DFT results

- rhombohedral HfSe2 in R-3m, at 1 gigapascals: rev-vdW-DF2 lowest optical phonon at the zone centre (negative if imaginary) 92.34 cm⁻¹
- monoclinic Mn2Pd3Pt2 in C2/m: DFT-r2SCAN largest spin moment within a sphere 4.10 μB
- orthorhombic BaBi(SeO3)2Cl in Cmc21: DFT-r2SCAN electron Frohlich coupling 5.50, electron polaron binding 219 meV, hole Frohlich coupling 10.2, mean longitudinal polar phonon 37 meV
- orthorhombic Sr(N3)2 in Fddd: DFT-r2SCAN density 2.73 g/cm³, energy above competing phases 60 meV/atom, cohesive energy 4.59 eV/atom [experiment: density 2.73 g/cm³]
- orthorhombic FrMnFeF6 in Imma: r2SCAN+U electron mass (along b) 3.6 m_e, electron mass (along c) 12 m_e, electron mass (along a) 23 m_e
- trigonal V2C in P-3m1: DFT-r2SCAN energy of formation -0.6 eV per atom [experiment: V2C (phase not stated): formation enthalpy -35.4 kcal/mol, or -0.512 eV/atom (298 K)]
- rhombohedral TiSnSe2 in R-3m: DFT-r2SCAN sizes of spin moments (with spin-orbit coupling, Ti) 0.34 μB
- monoclinic Ca5B3O9F in Cm: DFT-PBEsol mean electron mass 0.57 electron masses
- Hf4C3N in Pm-3m: DFT-r2SCAN width of the hyperbolic range of photon energy 0.00 eV, chroma C* 2, lightness L* 64, redness a* 1, yellowness b* 0.0, least plasma energy over polarisations 5.03 eV
- monoclinic BaAuSe3 in P21/m: r2SCAN+rVV10 states at the Fermi level per eV per atom of its element (Ba 5d) 0.019, states at the Fermi level per eV per atom of its element (Au 5d) 0.11, states at the Fermi level per eV per atom of its element (Se 4p) 0.12
- trigonal CsSrCrCl6 in P312: DFT-HSE06 computed band gap 4.3 eV
- tetragonal CuIn3Sb2Te2 in P-4m2, -2% strain applied along the [100] axis: DFT-PBEsol (remark: without LO-TO splitting) top optical phonon 184 cm⁻¹
- tetragonal K2Ce(PO4)2 in I41/amd: DFT-r2SCAN field gradient Vzz (P) 0.98 ×10²¹ V/m², field gradient's asymmetry (P) 0.06
- tetragonal CaPt2AlSi in I-4m2: DFT-r2SCAN plasma frequency 5.92 eV, rms Fermi velocity 7.64 ×10⁵ m/s, resistivity times mean free path 11.0 ×10⁻¹⁶ Ω m², lowest plasma frequency 4.16 eV, highest plasma frequency 6.63 eV, resistivity times mean free path along best axis 8.82 ×10⁻¹⁶ Ω m²
- monoclinic HfV3O9 in Cc: r2SCAN+U shifted to the HSE06 gap refractive index at long wavelengths 2.07, electronic permittivity 4.27, refractive index at 589 nm 2.50, birefringence at long wavelengths 0.102, birefringence at 589 nm 0.529, onset of direct absorption at 1 per μm 2.10 eV
- monoclinic Ti2AsSe6 in C2/m: r2SCAN+rVV10 elastic constant (C11) 46.9 GPa, elastic constant (C12) 23.2 GPa, elastic constant (C13) 35.4 GPa, elastic constant (C22) 106 GPa, elastic constant (C23) 25.8 GPa, elastic constant (C33) 59.5 GPa
- Cs2KF3 in Immm: DFT-r2SCAN mean electron mass 0.46 electron masses
- orthorhombic BaBe2(BO3)2 in Fddd: DFT-r2SCAN rms displacement along one axis at 298 K (Ba) 0.092 Å, rms displacement along one axis at 298 K (Be) 0.084 Å, rms displacement along one axis at 298 K (B) 0.078 Å, rms displacement along one axis at 298 K (O) 0.095 Å
- trigonal CdFe2I6Cl2 in P-3: r2SCAN+U+rVV10 volume 39 Å³ per atom
- Ca2Nb2O7 in C2/m: DFT-r2SCAN mean Bader charge (Ca) 1.63 e, mean Bader charge (Nb) 2.77 e, mean Bader charge (O) -1.26 e
- BaNiCuGe2 in I-4m2: DFT-r2SCAN wavelength (dip in reflectance) 510 nm, reflectance (dip in reflectance) 38 %
- hexagonal Mg3NiPt2In3 in P-62m: DFT-r2SCAN states at the Fermi level 0.30 per eV per atom
- monoclinic CoGe in C2/m: DFT-HSE06 density of states within about 0.4 eV of the Fermi level 0.297 states/eV per atom
- Sr4CaO5 in I4/m, temperature: 450: DFT-r2SCAN lattice thermal conductivity along c at 450 K by the Boltzmann equation in r2SCAN 4.22 W/(m K)